First-principles data

* triclinic Fe2CoAs2P4 (P-1), (20-3) facet, spin polarisation off: r2SCAN meta-GGA surface energy σ 1.43 J m-2
* tetragonal InTe (I4/mcm), electrons: HSE06 + SOC max. power factor/τ (T = 300 K) 13 ×10¹⁰ W/(m K² s), max. power factor/τ (T = 600 K) 39 ×10¹⁰ W/(m K² s), max. power factor/τ (T = 900 K) 69 ×10¹⁰ W/(m K² s)
* monoclinic Hf2CoGe2 (C2/m), (10-1) facet, spin polarisation off: r2SCAN meta-GGA work function Φ 4.13 eV
* monoclinic FeNbO3F (P21/m): r2SCAN+U electron effective mass 3.20 m₀